Formula & Method & Remark & Result \\
\hline
film of PdSb2(111) on LaNi2(111) & r2SCAN+rVV10 & - & W_sep 3.26 J/m2; smallest cross-interface atomic separation 2.52 angstrom; work function difference (PdSb2 minus LaNi2) 2.05 eV \\
Os(0001)–CaWO4(001) interface & r2SCAN+rVV10 & this method failed a lab check: a work of adhesion's change between two substrates & W_sep 0.79 J/m2; work of adhesion (capped at twice the metal surface energy) 0.79 J/m2; Young contact angle θ_Y 142 degrees \\
Pm-3m TiTc(100) on Pnma TiSi(001), fit 4 & r2SCAN+rVV10 & - & W_sep 5.13 J/m2; smallest cross-interface atomic separation 2.30 angstrom; work function difference (TiTc minus TiSi) 0.117 eV \\
P-43m Cu3TaSe4(110) on Pcca BiGaO3(001) & r2SCAN+rVV10 & - & W_sep 0.712 J/m2; smallest cross-interface atomic separation 1.88 angstrom; interface dipole barrier 0.0538 eV \\
film of cubic NbN(100) on Rb2Te(111) & r2SCAN+rVV10 & this method failed a lab check: work of separation & W_sep 0.337 J/m2 \\
film of Ta(110) on hexagonal BN(0001) & r2SCAN+rVV10 & this method failed a lab check: work of separation & W_sep 0.472 J/m2 \\
film of InGaN2(100) [wurtzite (11-20)] on cubic ZnS(110) & r2SCAN+rVV10 & - & W_sep 0.83 J/m2; smallest cross-interface atomic separation 1.93 angstrom; interface dipole barrier -1.30 eV \\
P6/mmm MgB2(10-10) on P42/mmc PtS(100) & r2SCAN+rVV10 & this method failed a lab check: work of separation & W_sep 3.07 J/m2 \\
film of B4C(010) on CeO2(111) & r2SCAN+rVV10 & - & W_sep 2.75 J/m2; smallest cross-interface atomic separation 1.40 angstrom; interface dipole barrier 0.40 eV \\
film of SiGe(110) on CaPdF6(01-12) & r2SCAN+rVV10 & - & W_sep 3.29 J/m2; smallest cross-interface atomic separation 1.62 angstrom; interface dipole barrier -1.36 eV \\
film of Y2C(0001) on hexagonal MoS2(0001) & r2SCAN+rVV10 & this method failed a lab check: work of separation & W_sep 1.74 J/m2 \\
film of Bi2SiO5(100) on Y2MoO6(100) & r2SCAN+rVV10 & - & W_sep 1.98 J/m2; smallest cross-interface atomic separation 2.13 angstrom; interface dipole barrier 0.784 eV \\
film of Cu(110) on PbF4(001), coincidence cell 2 & r2SCAN+rVV10 & this method failed a lab check: work of separation & W_sep 3.75 J/m2 \\
Pnma GdGaO3(110) on R-3m Cs2O(0001) & r2SCAN+rVV10 & - & W_sep 0.70 J/m2; smallest cross-interface atomic separation 2.03 angstrom; interface dipole barrier 1.80 eV \\
film of SiC(110) (F-43m) on Ga2AsP(112) [zincblende (110)] & r2SCAN+rVV10 & - & W_sep 2.13 J/m2; smallest cross-interface atomic separation 1.92 angstrom; interface dipole barrier 0.21 eV \\
film of AlInAs2(112) [zincblende (110)] on AlF3(10-14) & r2SCAN+rVV10 & - & W_sep 0.858 J/m2; smallest cross-interface atomic separation 1.82 angstrom; interface dipole barrier -1.58 eV \\